r2SCAN predicts that Cr3Ge on BP(110) has a γ_int of 2.42 J/m^2.

r2SCAN predicts that Al on SiGe(110) has a γ_int of 0.97 J/m^2.

r2SCAN predicts that Pt2Si on an AlGaSb2(001) substrate has a γ_int of 0.14 J/m^2.

r2SCAN predicts that TiAl on a diamond(111) substrate has a γ_int of 2.16 J/m^2.

r2SCAN predicts that ZrCu5 on ZnTe(001) has a γ_int of 0.62 J/m^2.

r2SCAN predicts that Ir2Si on a Si(110) substrate, with interfacial B has a γ_int of -0.26 J/m^2.

r2SCAN gives Pd3B on an AlSb(001) substrate a γ_int of -0.27 J/m^2.

r2SCAN gives Ti5Si3 on a Si(111) substrate, with interfacial Pt a γ_int of 0.46 J/m^2.

r2SCAN gives VPt on InP(001) a γ_int of 0.63 J/m^2.

r2SCAN gives CoSn2 on Ge(111) a γ_int of 0.71 J/m^2.

r2SCAN gives CaGe2 on a 4H-SiC(0001) substrate a γ_int of 1.55 J/m^2.

r2SCAN gives Ti3Au on a ZnO(10-10) substrate a γ_int of -3.20 J/m^2.

r2SCAN predicts that Cr3Si on a Si(111) substrate, with interfacial Mg has a γ_int of 1.38 J/m^2.

r2SCAN predicts that TaSi2 on diamond(001) has a γ_int of 4.40 J/m^2.

r2SCAN gives HfSi on a Si(001) substrate, with interfacial W a γ_int of 1.67 J/m^2.

r2SCAN predicts that TiSb on a GaP(001) substrate has a γ_int of 0.43 J/m^2.

r2SCAN gives Ga on GaSb(001) a γ_int of 0.52 J/m^2.

r2SCAN predicts that TiTe on an AlGaN2(0001) substrate has a γ_int of -1.01 J/m^2.

r2SCAN predicts that PtGa2 on an AlN(000-1) substrate has a γ_int of 1.94 J/m^2.

r2SCAN predicts that TaSi2 on a SiGe(001) substrate has a γ_int of 1.67 J/m^2.

r2SCAN predicts that PtSn on 3C-SiC(001) has a γ_int of 1.23 J/m^2.

r2SCAN predicts that MoSi2 on a GaP(001) substrate has a γ_int of 1.90 J/m^2.

r2SCAN predicts that ZrZn2 on a GaN(000-1) substrate has a γ_int of 0.02 J/m^2.

r2SCAN gives ErSi on a Si(001) substrate, with interfacial In a γ_int of 1.00 J/m^2.

r2SCAN gives ZrC on GaSb(001) a γ_int of 0.60 J/m^2.

r2SCAN predicts that TiGe2 on an InAs(001) substrate has a γ_int of 0.89 J/m^2.

r2SCAN predicts that ZrGe on 4H-SiC(0001) has a γ_int of 2.03 J/m^2.

r2SCAN predicts that ScCu2Ga on a β-Ga2O3(001) substrate has a γ_int of -1.10 J/m^2.

r2SCAN gives TiRu on a β-Ga2O3(-201) substrate a γ_int of 0.03 J/m^2.

r2SCAN predicts that TaIr on a Ge(110) substrate has a γ_int of 1.24 J/m^2.

r2SCAN gives TiSe on β-Ga2O3(100) a γ_int of -2.62 J/m^2.

r2SCAN gives CoGa3 on an InGaAs2(110) substrate a γ_int of 0.91 J/m^2.